When amorphous In54Sn32Ga14 oxide is calculated with r2SCAN+rVV10 (remark: a learned potential made the glass), the harmonic heat capacity (100 K) is 0.164 J/(g K), the harmonic heat capacity (150 K) is 0.241 J/(g K), the harmonic heat capacity (200 K) is 0.300 J/(g K), the harmonic heat capacity (250 K) is 0.344 J/(g K), the harmonic heat capacity (300 K) is 0.376 J/(g K) and the harmonic heat capacity (400 K) is 0.416 J/(g K). When rhombohedral NiSe in R3m is calculated with r2SCAN meta-GGA, the states at the Fermi level per eV per atom of its element (Ni 3d) is 0.40 and the states at the Fermi level per eV per atom of its element (Se 4p) is 0.28. When hexagonal CaCuAs in P-6m2 is calculated with r2SCAN meta-GGA, the bulk modulus is 71 GPa. We ran DFT (PBEsol) on orthorhombic Cd6S5Se in Pmm2 and found that its lowest optical phonon at the zone centre (negative if imaginary) is 32.34 cm⁻¹. When substitutional Co on the Ga site (Co_Ga) in tetragonal AgGaS2 (Δμ at the growth limit of lowest defect ΔHf) is calculated with r2SCAN with HSE06 band edges, the formation energy with Fermi level at valence band top (charge +2) is 0.73 eV, the formation energy with Fermi level at valence band top (charge +1) is 0.84 eV, the formation energy with Fermi level at valence band top (charge 0) is 0.68 eV, the formation energy with Fermi level at valence band top (charge -1) is 1.57 eV and the formation energy with Fermi level at valence band top (charge -2) is 4.47 eV. When monoclinic CuCdInS3 in Cm is calculated with DFT (PBEsol), the lowest optical phonon at the zone centre (negative if imaginary) is 54.49 cm⁻¹. We ran HSE06 hybrid DFT on monoclinic Ca3Sc4O9 in C2/m and found that its bulk modulus in HSE06 is 152 GPa, its shear modulus in HSE06 is 82 GPa and its Young's modulus in HSE06 is 208 GPa. When IrInGa in Pnma is calculated with r2SCAN meta-GGA, the unscreened plasma energy of free electrons is 4.99 eV, the least unscreened plasma energy over polarisations is 4.23 eV, the lowest plasmon is 15.25 eV, the sunlight absorbed by an opaque piece is 45 %, the daylight through a 10 nm film is 28 % and the width of hyperbolic range is 0.00 eV. We ran r2SCAN + SOC on holes in NiAs-type MgSe in P6_3/mmc and found that its highest power factor over relaxation time (300 K) is 8.6 ×10¹⁰ W/(m K² s), its highest power factor over relaxation time (600 K) is 25 ×10¹⁰ W/(m K² s) and its highest power factor over relaxation time (900 K) is 49 ×10¹⁰ W/(m K² s). We ran DFT (PBEsol) on rhombohedral Ta3Ru2 in R-3m (remark: without LO-TO splitting) and found that its highest zone-center phonon is 209 cm-1. When orthorhombic CuZnSnO4 in Imma is calculated with r2SCAN meta-GGA, the highest phonon frequency is 660 cm-1, the highest longitudinal phonon frequency at gamma is 660 cm-1, the mean phonon frequency is 342 cm-1, the Debye temperature of the mean phonon frequency is 657 K, the widest phonon gap is 0 cm-1 and the zero point energy is 63.7 meV/atom. We ran r2SCAN+rVV10 on orthorhombic Tl2PbS3 in Immm and found that its calculated band gap with spin-orbit coupling is 0.00 eV. When monoclinic K3NaCr2O8 is calculated with r2SCAN meta-GGA, the formation energy is -2.14 eV/atom. When 3R-WS2 in R3m ((0001) in-plane biaxial strain of -2.4%) is calculated with r2SCAN+D3(BJ), the energy relative to the unstrained cell is 21.39 meV/atom and the mean in-plane stress, positive in tension is -8.154 GPa. When orthorhombic CuScZrSe4 in Imma is calculated with r2SCAN meta-GGA, the elastic constant (C11) is 121 GPa, the elastic constant (C12) is 43.6 GPa, the elastic constant (C13) is 55.1 GPa, the elastic constant (C22) is 110 GPa, the elastic constant (C23) is 58.7 GPa and the elastic constant (C33) is 101 GPa. When trigonal WMo2Se4S2 in P3m1 is calculated with r2SCAN + SOC (remark: The undoped crystal's own electrons and holes change the coefficient by 10 μV/K or more up to 10¹⁹ per cm³ at 900 K, and the second set's often at heavier doping and lower temperature too. Those values hang on the gap, and on giving electrons and holes the same relaxation time. r2SCAN usually makes a gap too narrow. HSE06 gives these bands a gap of 1.13 eV), the undoped Seebeck coefficient (a, 600 K) is -362 μV/K and the undoped Seebeck coefficient (a, 900 K) is -243 μV/K. We ran PET-OMat-S (machine-learned potential) on orthorhombic Ir3Fe3Pd in Cmcm (P = 9 GPa) and found that its volume is 12.5 Å³/atom. When ZrTa2C in Cmmm (+1% biaxial strain in the (001) plane) is calculated with optPBE-vdW, the lowest optical phonon at the zone centre (negative if imaginary) is 106.2 cm⁻¹. We ran r2SCAN meta-GGA on tetragonal Zr5CoZn4 in P4/mmm and found that its interband ε2 (0.5 eV) is 53, its interband ε2 (0.75 eV) is 42, its interband ε2 (1 eV) is 31, its interband ε2 (1.25 eV) is 25, its interband ε2 (1.5 eV) is 23 and its interband ε2 (2 eV) is 25. When P63/mmc RhTe(10-10) on Fm-3m PrH2(110) is calculated with r2SCAN+rVV10, the work of separation is 2.10 J/m², the shortest distance across is 3.09 Å and the contact potential is 2.95 eV. When BaBe2AsP in I4mm is calculated with r2SCAN meta-GGA, the field gradient Vzz (Ba) is -6.01 ×10²¹ V/m², the field gradient's asymmetry (Ba) is 0.00, the quadrupole coupling size (Ba) is 34.3 MHz, the highest NQR line (Ba) is 17.1 MHz, the field gradient Vzz (Be) is -0.019 ×10²¹ V/m² and the field gradient's asymmetry (Be) is 0.65. When trigonal NaSrSmCl6 in P-31c is calculated with r2SCAN+rVV10, the electron mass (in the ab plane) is 2.0 m_e and the electron mass (along c) is 3.6 m_e. When Cu5AuGa2Al4O12 in P2/m is calculated with DD-r2SCANH with spin-orbit coupling, the excess of the least direct gap over the band gap by DD-r2SCANH is 0.00 eV. When tetragonal LaNi2Ga2 in I4/mmm is calculated with r2SCAN meta-GGA, the lowest optical phonon at the zone centre (negative if imaginary) is 58.37 cm⁻¹. When trigonal VNi4Si5 in P3m1 is calculated with r2SCAN meta-GGA, the formation energy is -0.32 eV/atom. We ran r2SCAN+rVV10 on SrAg2GeSe4 in I222 and found that its electron mass (along a) is 0.36 m_e, its electron mass (along c) is 0.39 m_e and its electron mass (along b) is 0.45 m_e. We ran r2SCAN meta-GGA on double perovskite Sr2HoRuO6 and found that its Curie Weiss temperature without 4f moments is -209 K. When MgTe in Fm-3m is calculated with a fit to the RPA's screening (on r2SCAN's bands), the inverse range of the screening is 1.17 Å⁻¹. When Cu2V2O7 in P-1 is calculated with r2SCAN meta-GGA, the electron mass (at 13° from the normal to the bc plane) is 5.2 m_e and the electron mass (at 8° from b) is 25 m_e. We ran HSE06 hybrid DFT on tetragonal MgCuSi2P4 in I-4 and found that its sizes of the largest moments within atomic spheres (Cu) is 0.26 μB. We ran DFT (PBEsol) on Na2LiTaS4 in P-42m (-2% uniaxial strain along [100]) and found that its lowest optical phonon at the zone centre (negative if imaginary) is 35.78 cm⁻¹. We ran r2SCAN meta-GGA on cubic TiTaVIr in F-43m and found that its states at the Fermi level is 0.59 per eV per atom.